W2NbS5Te [P3m1] / DFT (LDA) / unit-cell volume 166.2 Å³ / number of formula units Z 1